Computed values

Formula, Space group, Theory, Small-sphere absorption in water over the 400–700 nm range [μm²/μm³], Small-sphere absorption in water over the 700–1350 nm range [μm²/μm³]
Ga3In4Ba, #123, DFT-r2SCAN, 9.8, 4.0
GaRu4Zr2Sc, #166, DFT-r2SCAN, 9.1, 6.5
Pd9Al2Bi, P4/mmm, DFT-r2SCAN, 12, 3.3
CuHfGe, #139, DFT-r2SCAN, 13, 6.4
YNi3Ga2, Cmmm, DFT-r2SCAN, 24, 5.8
WTa, #11, DFT-r2SCAN, 13, 5.0
LiMg2Pt5, I4/mmm, DFT-r2SCAN, 17, 4.9
Zr3Pd4Zn2, C2/m, DFT-r2SCAN, 18, 5.9
Ba2BiTe4, C2/m, r2SCAN+rVV10, 24, 6.3
PdMn4Ta5, #123, DFT-r2SCAN, 8.4, 3.9
Fe2U3C5, #139, DFT-r2SCAN, 13, 4.9
AuHf4Sb, #12, DFT-r2SCAN, 13, 4.6
Ta3B2S, #194, DFT-r2SCAN, 14, 6.3
IrFe4Ti5, #123, DFT-r2SCAN, 11, 4.9
IrAcSbO, #129, DFT-r2SCAN, 12, 6.1
Mo3ZrB2C2, #38, DFT-r2SCAN, 13, 4.6
CaYGa2, Fm-3m, DFT-r2SCAN, 12, 7.2
IrZr2Si2, #71, DFT-r2SCAN, 15, 4.8
Cu2Ag2Au5, C2/m, DFT-r2SCAN, 31, 1.7
Rh2Ca3Ge7, #65, DFT-r2SCAN, 19, 5.5
NiMg3Si3, #12, DFT-r2SCAN, 10, 7.3
CsYbAlSe3, Cmcm, r2SCAN+rVV10, 3.3, 3.3
Zn5Ag3Sr2, #115, DFT-r2SCAN, 24, 3.3
PtRh5, #123, DFT-r2SCAN, 6.6, 1.4